Computed values

Compound	Symmetry	Method	Nickel site moment [Bohr magnetons]
AuNiSr3	No. 12	DFT (r2SCAN)	0.22